- 1T-vanadium diselenide: AM05 (remark: it relaxed far from the starting structure) volume of the unit cell 68.10 Å³, number of atoms in the cell 3, volume per atom 22.70 Å³
- Ag₂AuGaF₆ in C2/m: HSE06 volume of the unit cell (Z = 2) 300.4 Å³
- ruarsite (RuAsS) in P21/c: rev-vdW-DF2 volume of the unit cell (12 atoms) 199.6 Å³, volume per atom 16.64 Å³
- La₂CdCu in Amm2: LDA volume of the unit cell (8 atoms) 201.1 Å³
- TiFeCoAl in F-43m: LDA volume of the unit cell (16 atoms) 183.2 Å³, volume per atom 11.45 Å³
- TlOI in Pmmn: rev-vdW-DF2 volume of the unit cell 157.7 Å³, number of formula units Z 2
- UAg₂ in Cmcm: PBEsol volume of the unit cell (12 atoms) 250.6 Å³
- Ba₂SrRe₂O₈ in R3̄m: r2SCAN (remark: not the ground state) volume of the unit cell (hexagonal axes) 649.8 Å³, number of atoms in the cell 39, volume per atom 16.66 Å³
- ordered YIn₀.₇₅Ga₀.₂₅ in Pmm2: r2SCAN volume of the unit cell (8 atoms) 217.8 Å³, volume per atom 27.22 Å³
- Cd₂ZnTe₃ in Imm2: PBEsol volume of the unit cell 383.2 Å³, number of formula units Z 2
- orthorhombic copper germanate: r²SCAN+rVV10 volume of the unit cell (Z = 2) 116.9 Å³
- Nb2VMn3 in P4/mmm: r²SCAN+rVV10 volume of the unit cell (Z = 1) 79.62 Å³, volume per atom 13.27 Å³
- TiCoPtAl in F4̄3m: PBEsol volume of the unit cell (Z = 4) 217.8 Å³
- Pb₅Zr₁₂N₈ in P6̄m2: r2SCAN volume of the unit cell (Z = 1) 414.8 Å³
- MnCo₂Ge in Fm3̄m: PET-OMat-S (machine-learned potential) volume of the unit cell 188.6 Å³, number of formula units Z 4, volume per atom 11.79 Å³
- SrMnFe₃As₃ in P4/nmm: PBE volume of the unit cell (16 atoms) 266.6 Å³
- L1₂-ordered Pt₃Ag: r2SCAN volume of the unit cell 62.69 Å³, number of atoms in the cell 4
- thortveitite-type In2Ge2O7 in C2/m: PBEsol volume of the unit cell 284.9 Å³, number of formula units Z 2, volume per atom 12.95 Å³
- PbTiO4 in Cmmm: PBEsol volume of the unit cell (12 atoms) 145.8 Å³
- KTl₂Au₃Te₃ in R3̄c: r2SCAN volume of the unit cell (hexagonal axes, Z = 6) 1662 Å³
- LuNi₅ in P6/mmm: r2SCAN volume of the unit cell (Z = 1) 77.46 Å³
- Co₆CuPd in Pmm2: PBEsol volume of the unit cell (8 atoms) 88.59 Å³
- Ga₂AlNP₂ in Imm2: PBE volume of the unit cell (Z = 2) 205.5 Å³
- Fr₂FeCl₆ in Fm3̄m: r²SCAN+U+rVV10 volume of the unit cell 1072 Å³, number of atoms in the cell 36
- tetragonal barium titanate in P4mm: PBEsol volume of the unit cell 63.28 Å³, number of formula units Z 1
- Mn₃Ge in P6₃/mmc: LDA volume of the unit cell (8 atoms) 88.35 Å³, volume per atom 11.04 Å³
- Ca2LuS3 in P-3m1: LDA volume of the unit cell (6 atoms) 121.4 Å³
- ordered GaP₀.₂As₀.₆Sb₀.₂ in R3m: PBEsol volume of the unit cell (hexagonal axes, 30 atoms) 698.2 Å³
- Ba₂AsO₃N in Pnma: r2SCAN volume of the unit cell 485.2 Å³, number of formula units Z 4
- indium monosulfide (InS) in Cmcm: CHGNet 0.3.0 (machine-learned potential) volume of the unit cell 197.5 Å³, number of formula units Z 4
- PtNi5 in C2/m: MEAM (force field) volume of the unit cell (Z = 2) 140.9 Å³
- Ta₃IrNi₂ in P4/mmm: HSE06 volume of the unit cell 88.02 Å³, number of atoms in the cell 6